Calculated properties

r²SCAN+rVV10 with HSE06 band edges predicts that Ti on Ge's site in Ge4Se3S (P-1) (site 2i at 0.24 0.62 0.62, in the growth that favours it most) has an energy of defect formation with the Fermi level at the gap centre of 2.12 eV. LDA predicts that calcium mercury chloride (CaHgCl2) (R-3m, rhombohedral) (remark: doubtful: it relaxed to a cell whose proportions differ from the given one's by over 8%) has a second-order elastic constant C13 of 11.74 GPa, a second-order elastic constant C33 of 22.68 GPa, a second-order elastic constant C44 of 5.31 GPa, a VRH Poisson's ratio of 0.311, a polycrystalline P-wave velocity of 2.458 km/s and an aggregate shear-wave velocity V_S of 1.288 km/s. HSE06 gives magnesium niobium oxide (Mg3Nb6O11) (P-3m1, trigonal) a calculated E_g (direct) of 1.69 eV. r²SCAN gives barium copper silicide (Ba3Cu4Si2) (C2/m, monoclinic) an incompressibility of 45 GPa.